Simulation summary

* Ba11P10 in No. 139: r2SCAN+rVV10 E_form -1.20 eV per atom
* RhPt4 in No. 166: r²SCAN ρλ figure of merit along the worst transport axis 10.1 ×10⁻¹⁶ Ω m²
* CSe2 in No. 64: PET-OMAD-S+D3(BJ) (machine-learned potential) (remark: doubtful: it relaxed to a cell whose proportions differ from the given one's by over 8%) lowest q = 0 optical phonon frequency ν_opt (minus sign if imaginary) 36.61 cm⁻¹
* CaPb2SnS4 in No. 10: r2SCAN+rVV10 shortest Ca–S bond length 2.86 Å, shortest Sn–S bond length 2.89 Å, shortest Pb–S bond length 2.96 Å
* Sc4CoPt3 in No. 47: r²SCAN N(EF) with SOC 0.30 per eV per atom, cohesive energy including spin-orbit coupling 5.58 eV per atom
* K2NpS4 in I4/mmm: r2SCAN+rVV10 average Bader charge of K 0.85 e, average Bader charge of Np 1.97 e, average Bader charge of S -0.92 e
* Ga4SiO8 in C2/m: r²SCAN Frohlich parameter (hole) 6.4, electron polaron coupling constant α 1.4
* Al4N3P in P3m1, at 9 GPa: HSE06 density of states within about 0.2 eV of the Fermi energy 0.017 states/eV per atom
* LaFe4Cm3O12 in No. 6: r2SCAN+U average Bader charge of La 2.15 e, average Bader charge of Fe 1.89 e, mean net atomic charge of curium from Bader analysis 2.13 e, average Bader charge of O -1.34 e
* Cs2ScI5 in No. 107: r2SCAN+rVV10 shifted to the HSE06 gap absorption threshold for vertical transitions at α = 1 μm⁻¹ 3.80 eV, theoretical onset energy in excess of the band gap Eg 0.13 eV, absorption threshold for vertical transitions at α = 10 μm⁻¹ 3.90 eV, α_direct at λ = 589 nm 0.00 per μm, ideal solar cell efficiency for a 0.5 μm thick absorber with direct absorption only 0.4 %
* Ag3OsBr2Cl6 in No. 12: r2SCAN+rVV10 shifted to the HSE06 gap refractive index at 589 nm in a direction 13° from the a axis 0.95, index of refraction along b at a wavelength of 589 nm 2.19, refractive index at 589 nm at 17° to the c axis 2.23
* CaIn2P2 in No. 194, (0001) slab, top layer In, then P: r²SCAN bulk CBM minus lowest unoccupied surface-state energy 0.52 eV, mean in-plane tensile surface stress -1.0 N/m